Computed values

Q: What does PET-MAD-S 1.6 (machine-learned potential) give for BaLaIr [P3m1]?
A: The wavenumber of the lowest-lying optical phonon at the Brillouin zone centre (negative if imaginary) is 68.70 cm-1.

Q: What does r2SCAN meta-GGA give for Ag2TlBiCl6 [R3] ((0001)-plane biaxial strain: +3%)?
A: The wavenumber of the lowest-lying optical phonon at the Brillouin zone centre (negative if imaginary) is 32.73 cm-1, the mean clamped-ion dielectric constant is 3.918, the orientationally averaged refractive index in the long-wavelength limit is 1.979 and the optical birefringence (extraordinary minus ordinary) is -0.082.

Q: What does r²SCAN+D3(BJ) give for ZnPI [Cmcm]?
A: The wavenumber of the lowest-lying optical phonon at the Brillouin zone centre (negative if imaginary) is 37.40 cm-1.

Q: What does r²SCAN+D3(BJ) give for Ta2CTe2 [R-3m]?
A: The wavenumber of the lowest-lying optical phonon at the Brillouin zone centre (negative if imaginary) is 79.30 cm-1.

Q: What does r2SCAN meta-GGA give for RbCsAg3AuSb2 [Cm]?
A: The wavenumber of the lowest-lying optical phonon at the Brillouin zone centre (negative if imaginary) is 24.70 cm-1.

Q: What does r2SCAN meta-GGA give for Li2Cu2TiS4 [I-42m]?
A: The wavenumber of the lowest-lying optical phonon at the Brillouin zone centre (negative if imaginary) is 85.70 cm-1, the average lattice thermal conductivity at 300 K is 3.983 W m-1 K-1, the lattice thermal conductivity κ_⊥ (normal to c) at 300 K is 4.720 W m-1 K-1, the c-axis lattice thermal conductivity at 300 K is 2.510 W m-1 K-1 and the Tr(κ_L)/3 at 300 K with zero isotopic mass variance is 4.005 W m-1 K-1.

Task: estimate the PET-MAD-S 1.6 (machine-learned potential) result for SrLa2S2F4 [I4/mmm] ((001)-plane biaxial strain: +1%).
Answer: wavenumber of the lowest-lying optical phonon at the Brillouin zone centre (negative if imaginary) 68.41 cm-1

Task: estimate the r2SCAN meta-GGA result for AgCuGa2Se4 [I-4] (at 6 GPa).
Answer: wavenumber of the lowest-lying optical phonon at the Brillouin zone centre (negative if imaginary) 27.85 cm-1